DFT results

## CaMnRhP2 (space group I-4m2)
PBEsol results
remark: doubtful: it relaxed to a cell whose proportions differ from the given one's by over 8%
cell volume V: 149.2 Å³
number of atoms in the cell: 10

## Ba2TlSbO6 (space group Fm-3m)
PBEsol results
cell volume V (40 atoms): 591.6 Å³
volume per atom: 14.79 Å³

## ferroelectric NaNO2
PBE+D3(BJ) results
cell volume V (8 atoms): 108.1 Å³
volume per atom: 13.51 Å³

## LaF2I (space group R-3m)
PET-OMAD-S+D3(BJ) (machine-learned potential) results
cell volume V (hexagonal axes, 24 atoms): 493.2 Å³
volume per atom: 20.55 Å³

## DySbO3 (space group Pnma)
r²SCAN results
cell volume V (20 atoms): 294.2 Å³

## La4Y2O9 (space group C2/m)
PBE results
cell volume V: 474.0 Å³
number of atoms in the cell: 30

## Zr4As3Te2 (space group P-3m1)
PBEsol results
cell volume V: 203.7 Å³
number of formula units Z: 1
volume per atom: 22.63 Å³

## BP (space group P6_3/mmc)
PBEsol results
cell volume V: 40.46 Å³
number of atoms in the cell: 4